r2SCAN+rVV10 run on β-PbO in #57, Pd_Pb, 1 in 16 finished: substitution energy E_sub = 2.7 eV
AM05 run on PtPdIn in C2/m (remark: doubtful: it includes the strain energy of another functional's geometry) finished: enthalpy of formation = -0.5 eV per atom
r2SCAN+U+rVV10 run on Rb2CrI6 in #225 finished: Bader partial charge averaged over Rb sites = 0.85 e, Bader partial charge averaged over Cr sites = 1.25 e, Bader partial charge averaged over I sites = -0.49 e
r2SCAN run on LaFe2Si2 in I4/mmm finished: magnetization M = 0.0 μ_B/atom
WC run on Ag3NbSe2Te2 in Cmm2, neutral Ag-on-Nb antisite, 32-atom cell, from the pure elements (remark: doubtful: it includes the strain energy of another functional's geometry) finished: E_f = 4.3 eV
r2SCAN+rVV10 run on BaLu2Hf4S12 in #2 finished: incompressibility = 40 GPa
r2SCAN run on Rb4KCu3F12 in #139 finished: energy above hull (E_hull) = 6 meV atom⁻¹, E_coh per atom = 3.78 eV per atom, crystal density = 4.37 g/cc
r2SCAN run on Ba4Rh3C5 in C2/m finished: interband contribution to ε2 at 0.5 eV = 26, interband contribution to ε2 at 0.75 eV = 18, interband contribution to ε2 at 1 eV = 8.4, interband contribution to ε2 at 1.25 eV = 8.4, interband contribution to ε2 at 1.5 eV = 7.3, interband contribution to ε2 at 2 eV = 7.9
r2SCAN run on ScIrZn in Cmcm finished: ħω_p = 4.18 eV, √⟨v_F²⟩ = 4.57 ×10⁵ m/s, ρ0λ product = 15.1 ×10⁻¹⁶ Ω m², lowest free-carrier plasma energy = 3.28 eV, max. plasma freq. = 5.02 eV, ρλ product along the best axis = 12.2 ×10⁻¹⁶ Ω m²
HSE03 run on TaWMo2 in #44 finished: DOS within ~0.4 eV of EF = 0.388 states/eV per atom
r2SCAN run on PdPt2Au8 in #12 finished: worst-axis resistivity scaling figure of merit ρ0 × λ = 17.1 ×10⁻¹⁶ Ω m²
r2SCAN+D4 run on BaAl2Se4 in Cccm, on the lattice of BaAl2S4 finished: theoretical band gap Eg = 3.3 eV
r2SCAN run on RbRu2O8 in #166 finished: cell volume per atom = 17 Å³/atom
r2SCAN run on BaNiSn3 in I4mm finished: enthalpy of formation = -0.5 eV per atom
r2SCAN run on CdAs in #61 finished: electron effective mass along a = 0.20 m0, electron effective mass me* along the b direction = 0.23 m0, electron mass parallel to the c-axis = 0.31 m0
r2SCAN run on Ru2O3 in #71 finished: crystal density = 7.513 g/cc, nearest-neighbor distance averaged over all atoms = 2.050 Å, a = 3.195 Å, unit-cell edge length b = 4.096 Å, lattice parameter c = 8.449 Å, average Ru-site bond length (6 nearest neighbors) = 2.062 Å
r2SCAN run on Nb4C3 in #160 finished: 4d-projected electron count per Nb site in the occupied bands = 3.9, centre of gravity of the occupied Nb 4d states with respect to the Fermi energy = -3.46 eV, 2p-projected electron count per C site in the occupied bands = 3.2, centre of gravity of the occupied C 2p states with respect to the Fermi energy = -4.37 eV
r2SCAN run on LiCaMoO4Cl in #11 finished: energy offset between the first and second valence bands = 0.03 eV
r2SCAN+U run on BaGd2NiO5 in #71 finished: per-axis rms displacement of Ba atoms from equilibrium at 298 K = 0.098 Å, per-axis rms displacement of Gd atoms from equilibrium at 298 K = 0.063 Å, per-axis rms displacement of Ni atoms from equilibrium at 298 K = 0.075 Å, per-axis rms displacement of O atoms from equilibrium at 298 K = 0.090 Å
r2SCAN run on Ta3V8Mo in #156 finished: principal EFG component Vzz at the Mo site = 1.05 ×10²¹ V/m², EFG asymmetry (Mo) = 0.00, absolute value of eQV_zz/h at the molybdenum nucleus = 0.559 MHz, highest Mo NQR frequency = 0.168 MHz
BLYP run on Ba2YCu3O7 in Pmmm finished: incompressibility = 91 GPa; vs expt.: bulk modulus 125 GPa (adiabatic; optimal oxygen content, O7-δ)
r2SCAN with HSE06 band edges run on ZnGeAsP in Cc, C on As's site finished: (0/1-) acceptor level above the valence band = 0.03 eV, (0/1-) acceptor level below the conduction band = 1.58 eV
r2SCAN+rVV10 run on Ba3Bi2 in #164, at 300 K finished: cutoff frequency for 50% of the phonon heat transport in 100 nm grains = 32 cm^-1, cutoff frequency for 90% of the phonon heat transport in 100 nm grains = 68 cm^-1
r2SCAN shifted to the HSE06 gap run on Hf3Ni4Sb4 in #121 finished: n⊥c (λ = 589 nm) = 5.00, refractive index along the c axis at 589 nm = 5.37
r2SCAN+rVV10 with HSE06 band edges run on Mg2CdZnSe4 in #121, Co_Mg finished: luminescence band width at 300 K for capture of an electron by the defect with charge +1 = 0.28 eV
HSE06 run on Li3LuZr3Ni4In3Bi in #8 finished: cell volume per atom = 17 Å³/atom
HSE06 run on Gd2CN2O2 in #164, +0.75% biaxial strain in the (0001) plane finished: theoretical band gap Eg = 4.9 eV
r2SCAN run on ScV4Al8 in #139 finished: distance between the nearest vanadium and aluminum atoms = 2.62 Å, distance between the nearest scandium and aluminum atoms = 2.91 Å
HSE06 run on Ca3ZnO in Pm-3m finished: theoretical band gap Eg = 0.0 eV
r2SCAN+rVV10 with HSE06 band edges run on ordered ZnTe0.5Se0.5 in #160, Va_Zn, site 3a at 0 0 0.49 finished: (0/1-) acceptor level above the valence band = 0.06 eV, (0/1-) acceptor level below the conduction band = 1.48 eV, (1-/2-) double acceptor level above the valence band = 0.25 eV, (1-/2-) double acceptor level below the conduction band = 1.30 eV
r2SCAN run on LaPdAs in #187 finished: enthalpy of formation = -1.4 eV per atom
HSE06 run on spinel Sn2GeN4 finished: theoretical band gap Eg = 1.9 eV